Computed values

Calculations on hexagonal Mg(10$\bar{1}$1) on tetragonal InGaP$_{2}$(100) [zincblende (110)] with r2SCAN+rVV10 yield a shortest nearest-neighbor distance across the interface of 2.57 Å and an interfacial dipole energy of -0.661 eV. With r2SCAN+rVV10, we obtain for orthorhombic Ca$_{3}$VN$_{3}$(010) on rhombohedral B(10$\bar{1}$1) a shortest nearest-neighbor distance across the interface of 1.54 Å and an interfacial dipole energy of -3.30 eV. With r2SCAN+rVV10, we obtain for tetragonal ZnSnP$_{2}$(100) on tetragonal Si$_{3}$Ge(110) [diamond structure (100)] a distance between the closest film and substrate atoms of 2.28 Å. Calculations on P41212 SiO2(100) on Pnnm In4Se3(010) with r2SCAN+rVV10 yield a shortest nearest-neighbor distance across the interface of 2.04 Å.